DFT results

* Cu3TiO4 (space group P-1): DFT-r2SCAN unit cell volume 189.3 Å³, number of atoms in the cell 16
* Ti2CN (space group Pmm2): DFT-PBE unit-cell volume (4 atoms) 41.28 Å³
* CsCl-type RhAl: BLYP volume of the conventional unit cell 27.98 Å³, number of formula units Z 1
* Sc4AuCu3 (space group P4/mmm): DFT-HSE06 cell volume V 143.8 Å³, number of atoms in the cell 8